PBEsol+DMFT gives hafnium titanium carbide (Hf2Ti2C) (P-3m1, no. 164) (at the lattice parameters of Hf2Ti2O) a maximum PM-phase persistent d-shell moment of 0.156 μB, an instantaneous d-shell moment (maximum over sites) of 1.683 μB and a quasiparticle mass renormalisation of 1.165. PBEsol+DMFT gives TiGeTe (P4/nmm) a maximum PM-phase persistent d-shell moment of 0.095 μB, an instantaneous d-shell moment (maximum over sites) of 1.621 μB and a quasiparticle mass renormalisation of 1.118. PBEsol+DMFT gives GaV2C MAX phase (ε_biax = +2% in the (0001) plane) a maximum PM-phase persistent d-shell moment of 0.138 μB, an instantaneous d-shell moment (maximum over sites) of 1.800 μB and a quasiparticle mass renormalisation of 1.212. PBEsol+DMFT predicts that Cu3As2O8 (P-1) (-2.25% uniaxial strain along [100], other dimensions held) (remark: not the ground state) has a maximum PM-phase persistent d-shell moment of 0.892 μB and an instantaneous d-shell moment (maximum over sites) of 0.954 μB. PBEsol+DMFT gives cobalt tungsten silicide (Co2WSi2) (I4/mmm, no. 139) a maximum PM-phase persistent d-shell moment of 0.154 μB, an instantaneous d-shell moment (maximum over sites) of 1.331 μB and a quasiparticle mass renormalisation of 1.222. PBEsol+DMFT predicts that lead ruthenium sulfide (PbRu2S6) (P-31m, no. 162) (6 GPa) has a maximum PM-phase persistent d-shell moment of 0.000 μB and an instantaneous d-shell moment (maximum over sites) of 1.356 μB. PBEsol+DMFT gives a neutral vacant Cu site (2-fold site) in BaH2Cu3V2O10 (C2/m, no. 12) (36-atom simulation cell) (remark: not the ground state) a maximum PM-phase persistent d-shell moment of 0.966 μB and an instantaneous d-shell moment (maximum over sites) of 1.108 μB. PBEsol+DMFT predicts that intermetallic Zr3Nb3Ir2 (Pmm2, no. 25) (under +3.38% shear between [100] and [001]) has a maximum PM-phase persistent d-shell moment of 0.092 μB, an instantaneous d-shell moment (maximum over sites) of 1.739 μB and a quasiparticle mass renormalisation of 1.049. PBEsol+DMFT gives Fe2Co3Pd4 (C2/m) a maximum PM-phase persistent d-shell moment of 2.729 μB and an instantaneous d-shell moment (maximum over sites) of 2.892 μB. PBEsol+DMFT gives intermetallic Rh2Cu3Ni3Pd4 (I4/mmm, no. 139) a maximum PM-phase persistent d-shell moment of 0.625 μB and an instantaneous d-shell moment (maximum over sites) of 1.266 μB. PBEsol+DMFT predicts that a (100) slab of intermetallic Pt4Ni5 (I4/mmm, no. 139) (11.7 Å slab) has a maximum PM-phase persistent d-shell moment of 0.749 μB and an instantaneous d-shell moment (maximum over sites) of 1.069 μB. PBEsol+DMFT predicts that intermetallic CoPt6Fe5 (Cmmm, no. 65) (7.5 GPa) has a maximum PM-phase persistent d-shell moment of 2.518 μB and an instantaneous d-shell moment (maximum over sites) of 2.772 μB. PBEsol+DMFT gives zinc chromium oxide (ZnCrO3) (R-3, no. 148) a maximum PM-phase persistent d-shell moment of 1.972 μB, an instantaneous d-shell moment (maximum over sites) of 2.364 μB and a quasiparticle mass renormalisation of 4.184. PBEsol+DMFT gives cubic Laves phase Cr2Ti (uniaxial strain ε = +1.2% along [111]) a maximum PM-phase persistent d-shell moment of 0.130 μB, an instantaneous d-shell moment (maximum over sites) of 2.005 μB and a quasiparticle mass renormalisation of 1.226. PBEsol+DMFT predicts that beta-dichromium nitride (P-31m, no. 162) (16 GPa) has a maximum PM-phase persistent d-shell moment of 0.408 μB, an instantaneous d-shell moment (maximum over sites) of 2.019 μB and a quasiparticle mass renormalisation of 1.493. PBEsol+DMFT gives intermetallic MgSc3Co2 (P4/mmm, no. 123) a maximum PM-phase persistent d-shell moment of 0.304 μB, an instantaneous d-shell moment (maximum over sites) of 1.426 μB and a quasiparticle mass renormalisation of 1.399. PBEsol+DMFT predicts that inverse Heusler GaCoTi2 has a maximum PM-phase persistent d-shell moment of 1.023 μB, an instantaneous d-shell moment (maximum over sites) of 1.856 μB and a quasiparticle mass renormalisation of 1.821. PBEsol+DMFT predicts that MoGeO2 (C2/m, no. 12) has a maximum PM-phase persistent d-shell moment of 0.141 μB, an instantaneous d-shell moment (maximum over sites) of 1.658 μB and a quasiparticle mass renormalisation of 1.154. PBEsol+DMFT predicts that niobium molybdenum chromium nitride (NbMo2CrN2) (P4mm, no. 99) (ε_biax = +2% in the (001) plane) has a maximum PM-phase persistent d-shell moment of 2.517 μB and an instantaneous d-shell moment (maximum over sites) of 2.973 μB. PBEsol+DMFT predicts that intermetallic SrPd2Pt2Ag (Imm2, no. 44) has a maximum PM-phase persistent d-shell moment of 0.035 μB, an instantaneous d-shell moment (maximum over sites) of 0.665 μB and a quasiparticle mass renormalisation of 1.029. PBEsol+DMFT gives intermetallic CoPt4Ni3 (C2/m, no. 12) a maximum PM-phase persistent d-shell moment of 1.675 μB and an instantaneous d-shell moment (maximum over sites) of 1.928 μB. PBEsol+DMFT predicts that 3R-niobium disulfide (ε_biax = +0.5% in the (0001) plane) has a maximum PM-phase persistent d-shell moment of 0.262 μB, an instantaneous d-shell moment (maximum over sites) of 1.691 μB and a quasiparticle mass renormalisation of 1.188. PBEsol+DMFT gives Ni2La2GeAs (P-6m2, no. 187) a maximum PM-phase persistent d-shell moment of 0.083 μB, an instantaneous d-shell moment (maximum over sites) of 1.016 μB and a quasiparticle mass renormalisation of 1.242. PBEsol+DMFT gives TiSSe (Cmc2_1, no. 36) a maximum PM-phase persistent d-shell moment of 0.037 μB, an instantaneous d-shell moment (maximum over sites) of 1.458 μB and a quasiparticle mass renormalisation of 1.093. PBEsol+DMFT predicts that intermetallic Sc3Rh2Al (P4/mmm, no. 123) has a maximum PM-phase persistent d-shell moment of 0.057 μB, an instantaneous d-shell moment (maximum over sites) of 1.194 μB and a quasiparticle mass renormalisation of 1.050. PBEsol+DMFT predicts that intermetallic Hf6NiGa2 (P-62m, no. 189) (under uniaxial strain of -1.5% in the [0001] direction, other dimensions fixed) has a maximum PM-phase persistent d-shell moment of 0.000 μB, an instantaneous d-shell moment (maximum over sites) of 1.066 μB and a quasiparticle mass renormalisation of 1.012. PBEsol+DMFT predicts that MnFe5In4 (P4/mmm) has a maximum PM-phase persistent d-shell moment of 2.558 μB and an instantaneous d-shell moment (maximum over sites) of 2.996 μB.